DFT results

crystal; symmetry; functional; result
SnGe; R3m; MACE-MPA-0 (machine-learned potential); "volume of the conventional unit cell (hexagonal axes, 30 atoms) 883.4 Å³; volume per atom 29.45 Å³"
FeNi3B4; Pm; PET-OMat-S (machine-learned potential); "volume of the conventional unit cell 63.78 Å³; number of formula units Z 1; volume per atom 7.973 Å³"
CdSnSbBi; R3m; PET-MAD-S 1.6 (machine-learned potential); volume of the conventional unit cell (hexagonal axes, Z = 3) 441.0 Å³
Y₁₁MoF₃₆; P1; r²SCAN; volume of the conventional unit cell (Z = 1) 550.1 Å³
TiMo₃CN₃; Pm3̄m; rMS-RPBEl; volume of the conventional unit cell (8 atoms) 80.41 Å³
Ga2AsBi; I-42d; GGA-PBEsol; volume of the conventional unit cell (Z = 4) 428.4 Å³
Sc₂O₃ (scandium(III) oxide); C2/m; GGA-PBEsol; "volume of the conventional unit cell (Z = 4) 238.5 Å³; volume per atom 11.92 Å³"
SrAs₂S₄; P1; rSCAN; volume of the conventional unit cell (7 atoms) 184.1 Å³
Sc₂SnTe; C2/m; r²SCAN; "volume of the conventional unit cell 206.4 Å³; number of atoms in the cell 8"
Ta₂NbW₅; Cmmm; GGA-PBEsol; "volume of the conventional unit cell 520.5 Å³; number of formula units Z 4"
TaNb₂; Cmcm; HSE; volume of the conventional unit cell (12 atoms) 215.3 Å³
CsCrVCl₆; P3m1; r2SCAN+U+rVV10; "volume of the conventional unit cell 260.2 Å³; number of formula units Z 1"